Calculated properties

Q: What does r²SCAN give for PtCa6O8 (space group Fm-3m, #225)?
A: The Pt–O nearest-neighbor distance is 2.08 Å and the Ca–O nearest-neighbor distance is 2.36 Å.

Task: estimate the r2SCAN+rVV10 result for C2H3CdCl2N3S (space group P2_1/c, #14).
Answer: Cd–Cl nearest-neighbor distance 2.63 Å

Task: estimate the r²SCAN result for Zn23Hf6Si (space group Fm-3m, #225).
Answer: nearest-neighbour spacing d(Zn–Zn) 2.49 Å and Hf–Si nearest-neighbor distance 2.56 Å

Q: What does r²SCAN give for Ga8Ni3Sr3 (space group Immm, #71)?
A: The Ni–Ga nearest-neighbor distance is 2.40 Å, the Sr–Ni nearest-neighbor distance is 3.08 Å and the Sr–Ga nearest-neighbor distance is 3.14 Å.

Q: What does r2SCAN+rVV10 give for TlMnSbTe3 (space group P21/m)?
A: The Mn–Te nearest-neighbor distance is 2.72 Å, the Sb–Te nearest-neighbor distance is 2.88 Å and the Tl–Te nearest-neighbor distance is 3.39 Å.

Q: What does r²SCAN give for Sn2Y4Ge (space group C2/m, #12)?
A: The Y–Ge nearest-neighbor distance is 2.83 Å and the nearest-neighbour spacing d(Sn–Sn) is 3.01 Å.

Q: What does r²SCAN give for Sn2Hf5C3 (space group R-3m, #166)?
A: The Hf–C nearest-neighbor distance is 2.24 Å and the Hf–Sn nearest-neighbor distance is 3.06 Å.

Task: estimate the r²SCAN result for La2Fe3Ni (space group R-3m).
Answer: nearest-neighbour spacing d(Fe–Fe) 2.60 Å, Fe–Ni nearest-neighbor distance 2.73 Å and La–Ni nearest-neighbor distance 3.06 Å

Q: What does r²SCAN give for Ca5Ir2 (space group C2/c)?
A: The Ca–Ir nearest-neighbor distance is 2.84 Å.

Q: What does r²SCAN give for Ru4ZrHf3 (space group Pmmm, #47)?
A: The Hf–Ru nearest-neighbor distance is 2.79 Å and the Zr–Ru nearest-neighbor distance is 2.80 Å.

Task: estimate the r2SCAN+rVV10 result for Ca2GaBiAs (space group P21/m).
Answer: Ga–As nearest-neighbor distance 2.39 Å, Ga–Bi nearest-neighbor distance 2.75 Å and Ca–As nearest-neighbor distance 2.86 Å

Q: What does r²SCAN give for In6PtRh5 (space group Cmmm, #65)?
A: The Rh–In nearest-neighbor distance is 2.76 Å and the Pt–In nearest-neighbor distance is 2.82 Å.